{"formula": "BeSb2Si", "sg": "No. 38", "xc": "r2SCAN meta-GGA", "ρ [g/cm3]": 4.711, "mean nearest-neighbour distance [angstrom]": 2.488, "lattice parameter a [angstrom]": 8.271, "cell parameter along the b axis [angstrom]": 8.228, "unit-cell parameter c [angstrom]": 11.63}
{"formula": "AuHgPb2RaTh", "sg": "No. 156", "xc": "r2SCAN meta-GGA", "ρ [g/cm3]": 10.92, "formation energy ΔEcp relative to the most competing phases [meV atom⁻¹]": 21, "cohesive energy per atom [eV atom⁻¹]": 3.38, "density of states at the Fermi level [per eV per atom]": 0.35}